DFT results

r²SCAN gives Sc2Pd2Ga (C2/c) a colour CIELAB (L*) of 76, a colour CIELAB (a*) of 4, a colour CIELAB (b*) of 10 and a colour CIELAB (C*) of 11.
PBEsol predicts that BeZn3SeTe3 (Amm2) has a mean electron mass of 0.12 electron masses.
r²SCAN predicts that As substituting for Sb (site 1 of 3) in In2Al2PSb3 (P1) (1 in 12) has a lattice constant a of 4.361 Å, a lattice constant b of 7.529 Å, a lattice constant c of 7.561 Å, a mean distance from the doped site to its 4 nearest neighbours of 2.579 Å and a change in volume per atom of -1.445 %.
r²SCAN predicts that CuBC4N4 (copper(I) tetracyanoborate) (P-43m, no. 215) (remark: signs depend on the cell's orientation) has an ions' part of the Pockels coefficient (r41) of 0.31 pm/V.